| formula | symmetry | method | remark | formation energy [eV/atom] |
|---|---|---|---|---|
| Ag<sub>6</sub>TeO<sub>6</sub> | R-3 | PBEsol | - | -0.37 |
| Al<sub>3</sub>NiMg<sub>2</sub> | P6<sub>3</sub>/mmc | optB86b-vdW | - | -0.25 |
| Pt<sub>2</sub>La<sub>2</sub>O<sub>5</sub> | P4<sub>2</sub>/m | r2SCAN | - | -2.38 |
| C<sub>10</sub>H<sub>20</sub>O<sub>2</sub> | P2<sub>1</sub> | r2SCAN+rVV10 | - | -0.28 |
| Zn<sub>3</sub>Mg<sub>2</sub>Se<sub>3</sub>S<sub>2</sub> | Cm | LDA | doubtful: it includes the strain energy of another functional's geometry | -0.97 |
| InKCs<sub>2</sub>Br<sub>4</sub> | P2/m | revTPSS | doubtful: it includes the strain energy of another functional's geometry | -1.57 |
| CuPd<sub>5</sub>Mg<sub>2</sub> | Pbam | r2SCAN | - | -0.47 |
| Al<sub>3</sub>Ga<sub>2</sub>O<sub>8</sub> | C2/m | r2SCAN | - | -2.62 |
| Sr<sub>2</sub>LiIO<sub>6</sub> | Fm-3m | r2SCAN | - | -2.02 |
| BaS<sub>2</sub>O<sub>6</sub>F<sub>2</sub> | P-3m1 | r2SCAN | - | -2.09 |
| NbTaW2Mo4 | P4/mmm | r2SCAN | - | -0.13 |
| PuCs<sub>4</sub>F<sub>10</sub> | I4/m | r2SCAN | - | -3.01 |